DFT results

compound & space group & case & method & remark & result \\
\hline
monoclinic Cu5 Mn2 O18 P4 & C2 & - & r²SCAN+U & - & average Cu Bader charge 1.30 e; average Mn Bader charge 1.92 e; average P Bader charge 3.89 e; average O Bader charge -1.44 e \\
Ta5Ru6Sn & P2/m & - & r2SCAN & - & N_5d(E_F) of Ta in states/(eV·Ta atom) 0.64; N_4d(E_F) of Ru in states/(eV·Ru atom) 0.42; N_5s(E_F) of Sn in states/(eV·Sn atom) 0.014; N_5p(E_F) of Sn in states/(eV·Sn atom) 0.15 \\
monoclinic Mo1 S6 Se2 Sn1 Ta2 & Pm & superlattice, 2/2 stacking & rev-vdW-DF2 & - & formation energy -0.8 eV/atom \\
tetragonal Pb2ZrTiO6(110) [perovskite (100)] on hexagonal InGaO3(11-20) & - & - & r²SCAN+rVV10 & - & work of separation per unit area 2.28 J m⁻²; shortest interfacial contact distance 1.91 angstrom; interface dipole barrier -0.0590 eV \\
hexagonal Ga1 Hf1 Ni1 & P-62m & diffusion of interstitial Ga, path: the easiest & r²SCAN on a learned potential's paths & - & diffusion energy barrier 0.02 eV \\
monoclinic B2 O6 Ti1 Zn1 & P2_1/c & substitutional Nb on the Ti site & r²SCAN with HSE06 band edges & further charges may be stable & no-phonon line energy for hole trapping by the defect in charge state 0 3.35 eV; structural relaxation energy after a defect of charge 0 captures a hole 0.83 eV; average phonon energy for hole capture in charge state 0 100 meV; lower bound to the Huang-Rhys S factor for hole capture at a centre in charge state 0 8.3; luminescence band maximum for radiative capture of a hole by the defect with charge 0 2.52 eV \\
tetragonal Cr1 Rh5 Zn2 & I4/mmm & - & r2SCAN & - & unscreened Drude plasma energy 4.53 eV; minimum Drude plasma frequency over polarization directions 4.01 eV; lowest volume plasmon energy E_p 21.70 eV; plasmonic quality factor −ε_1/ε_2 at 633 nm 0.35; solar absorptance of an opaque sample 29 %; light transmittance τ_v of a 10 nm layer 12 % \\
cubic zinc dinitrate & Pa-3 & - & HSE06 & - & theoretical minimum vertical gap between the valence and conduction bands 5.72 eV; ρ 2.92 g/cm3; E_hull (compound itself excluded from the hull) -116 meV atom⁻¹ \\
CuNi3O4 & C2/m & (10-2) surface & r²SCAN+U & - & surface ionization potential 5.1 eV \\
hexagonal Cs1 I3 V1 & P6_3/mmc & - & HSE06 & - & ε_inf 3.78; refr. index 1.94; birefringence δ 0.078; below-gap reflectance 0.103; electronic polarizability 22.1 Å³ per formula unit \\
triclinic C12H16Br2CuN4O2 & P-1 & - & r²SCAN+rVV10 & - & theoretical minimum vertical gap between the valence and conduction bands 1.23 eV \\
orthorhombic Co3 Sc2 Ti1 & Cmmm & - & r2SCAN & - & magnetization M 0.2 μ_B/atom \\
TaMo5 & Cmmm & - & HISS & - & lowest q = 0 optical phonon frequency ν_opt (minus sign if imaginary) 169.5 1/cm \\
tetragonal In3 K2 Mg5 & I4/mmm & - & r2SCAN & - & K 3p orbital occupancy per atom 6.0; occupied K 3p band centre relative to E_F -15.25 eV; In 5s orbital occupancy per atom 1.7; occupied In 5s band centre relative to E_F -5.35 eV; In 5p orbital occupancy per atom 3.3; occupied In 5p band centre relative to E_F -1.69 eV \\
Ti2V2O7 & P1 & - & r²SCAN+U & - & electron effective mass m_e* at 11° from the (001) normal 2.4 m_0; electron effective mass along a direction 19° from [110] 5.5 m_0; electron effective mass along a direction 20° from [1−10] 11 m_0 \\
monoclinic I4 Pb1 Tl2 & C2/m & - & PBEsol & - & lowest q = 0 optical phonon frequency ν_opt (minus sign if imaginary) 21.77 1/cm; direction-averaged optical dielectric constant 6.772; zero-frequency electronic refractive index (directional average) 2.602 \\
trigonal Cu2 P4 Pb3 Zn2 & P-3m1 & - & OFR2 & doubtful: it includes the strain energy of another functional's geometry & formation energy -0.1 eV/atom \\
orthorhombic K2 Mg1 Se2 & Ibam & - & HSE06 & - & theoretical electronic band gap 3.4 eV \\
Al50N50 glass & - & holes trapped by the film itself, average over sites & HSE06 & this method failed its lab check in oxides; a learned potential made the glass & (2+/+) CTL above the VBM 0.52 eV; (2+/+) CTL below the CBM 2.99 eV; (+/0) CTL above the VBM 0.60 eV; (+/0) CTL below the CBM 2.92 eV; (2+/0) CTL above the VBM 0.56 eV; (2+/0) CTL below the CBM 2.95 eV \\
CaGe4O9 & C2 & Li on Ca's site & r²SCAN with HSE06 band edges & - & zero-phonon transition energy for electron capture by the q = 0 defect 3.57 eV; relaxation energy for electron capture in charge state 0 1.31 eV; average phonon energy for electron capture in charge state 0 61 meV; lower limit on the Huang–Rhys factor for electron capture by a center of charge 0 21.5; classical barrier for nonradiative electron capture in the 0 charge state 0.97 eV; vertical emission energy for radiative electron capture by the 0 state 2.25 eV \\
cubic O6 Ru1 Sr2 Ta1 & Fm-3m & - & r2SCAN & - & K_0 192 GPa \\
tetragonal Ag2 In1 S4 Sr1 & I-42m & - & r2SCAN & - & zz component of the Ag electric-field-gradient tensor in its principal axis system 12.5 ×10²¹ V/m²; EFG asymmetry parameter η at the Ag site 0.00; zz component of the Sr electric-field-gradient tensor in its principal axis system -3.31 ×10²¹ V/m²; EFG asymmetry parameter η at the Sr site 0.00; size of the Sr NMR quadrupolar coupling C_Q 24.4 MHz; max. NQR freq. (Sr) 4.07 MHz \\
crystalline HfV on amorphous Al2O3 & - & - & r2SCAN & a learned potential made the glass; this method failed its lab check & Φ_m,eff 3.621 eV \\
orthorhombic B3 Mo1 Sc1 & Cmcm & - & r2SCAN & - & Sc 3d orbital occupancy per atom 1.9; occupied Sc 3d band centre relative to E_F -3.01 eV; Mo 4d orbital occupancy per atom 5.0; occupied Mo 4d band centre relative to E_F -3.35 eV; B 2p orbital occupancy per atom 2.5; occupied B 2p band centre relative to E_F -4.30 eV \\
hexagonal MoP(10-10) on tetragonal TiGa3(112) & - & - & r²SCAN+rVV10 & - & work of separation per unit area 2.62 J m⁻²; shortest interfacial contact distance 2.38 angstrom; junction contact potential 1.25 eV \\
trigonal Ca1 La1 & P-3m1 & - & r2SCAN & - & CIELAB lightness L* 83; CIELAB a* -2; b* value 4; C*_ab 4 \\
La2Pd4In3 & Cmce & - & r2SCAN & - & optical absorption per unit volume of a small spherical particle in water between 400 and 700 nm 20 μm²/μm³; optical absorption per unit volume of a small spherical particle in water between 700 and 1350 nm 5.9 μm²/μm³ \\
CdInPSe & R3m & (11-20) surface, ending in CdInPSe over CdInPSe, from the bulk band edges & r²SCAN+rVV10 & - & CBM depth below vacuum 4.7 eV \\
NaCl-type praseodymium monophosphide & - & - & r²SCAN+rVV10 & - & ε″ (interband, 0.5 eV) 8.5; ε″ (interband, 0.75 eV) 13; ε″ (interband, 1 eV) 12; ε″ (interband, 1.25 eV) 11; ε″ (interband, 1.5 eV) 11; ε″ (interband, 2 eV) 8.6 \\
LaAgAl4Ge2 & R-3m & (10-10) surface, 3.7 Å film & PET-OMat-S (machine-learned potential) & - & γ_surf 1.0 J m⁻² \\
TaMnAl & Cmcm & - & r²SCAN with spin-orbit coupling, self-consistent & - & MAE per unit volume K in r2SCAN with self-consistent spin-orbit coupling 2.44 MJ/m³; magnetocrystalline anisotropy energy per magnetic site in r2SCAN with self-consistent spin-orbit coupling 0.682 meV \\
trigonal Al6 Co1 Cu2 Ir1 & P3m1 & neutral Cu-on-Co antisite, 40-atom host supercell, chemical potentials taken from the elemental phases & LDA & doubtful: it includes the strain energy of another functional's geometry & E_form 0.6 eV \\